Formula & Space group & Method & Result \\
\hline
baddeleyite-type niobium oxynitride & P2$_1$/c, monoclinic & optB86b-vdW & unit cell volume 128.6 Å³; number of formula units Z 4 \\
BaSrSI$_2$ & P1, triclinic & PET-OMAD-S+D3(BJ) (machine-learned potential) & volume of the conventional unit cell 543.3 Å³; number of atoms in the cell 15 \\
hexagonal Ni$_2$In & - & PBE & unit-cell volume 84.96 Å³; number of atoms in the cell 6; volume per atom 14.16 Å³ \\
Fe$_2$PdCu & I4/mmm, tetragonal & r2SCAN & cell volume (8 atoms) 102.4 Å³ \\
Hf3Mn8In & P3m1 & r2SCAN & volume of the unit cell (Z = 1) 191.0 Å³ \\
TlBa$_7$(O$_2$)$_8$ & Fmm2, orthorhombic & PBE0 & conventional cell volume (Z = 4) 1622 Å³ \\
sanmartinite (zinc tungstate) & - & PET-OMAD-S (machine-learned potential) & unit cell volume 131.3 Å³; number of atoms in the cell 12 \\
SnCdZnO$_3$ & P$\bar{3}$m1, trigonal & vdW-DF2 & cell volume 172.8 Å³; number of formula units Z 2; volume per atom 14.40 Å³ \\
Rh$_4$NiIn$_5$ & P4/mmm, tetragonal & PBEsol & volume of the conventional unit cell 159.7 Å³; number of atoms in the cell 10; volume per atom 15.97 Å³ \\
Ba2LaAcO4Br2 & Amm2 & PBEsol & conventional cell volume 477.1 Å³; number of atoms in the cell 20 \\
magnesium silicide & P4/nmm, tetragonal & r2SCAN & volume of the conventional unit cell (6 atoms) 119.6 Å³ \\
Mn4Zr3Si6 & I4/mmm & PBE & conventional cell volume (Z = 2) 395.2 Å³; volume per atom 15.20 Å³ \\